Computed values

Na3Tl2NbSe6 [C2/m, no. 12] | r²SCAN+rVV10 | imaginary part of the dielectric constant due to interband transitions at 0.5 eV: 68 | imaginary part of the dielectric constant due to interband transitions at 0.75 eV: 11 | imaginary part of the dielectric constant due to interband transitions at 1 eV: 5.7 | imaginary part of the dielectric constant due to interband transitions at 1.25 eV: 6.2 | imaginary part of the dielectric constant due to interband transitions at 1.5 eV: 5.3 | imaginary part of the dielectric constant due to interband transitions at 2 eV: 5.5